First-principles data

Calculations on C$_{8}$H$_{12}$I$_{2}$N$_{4}$Se$_{2}$ (P$\bar{1}$, triclinic) with r2SCAN+rVV10 yield a per-atom electron population of the occupied Se(4p) states of 3.9, a centre of gravity of the occupied Se 4p states with respect to the top of the valence band of -2.68 eV, a per-atom electron population of the occupied I(5p) states of 5.6 and a centre of gravity of the occupied I 5p states with respect to the top of the valence band of -0.54 eV.

With r2SCAN+rVV10, we obtain for Cd$_{2}$Si$_{2}$As$_{3}$P (C2, monoclinic) a bulk modulus K of 74 GPa.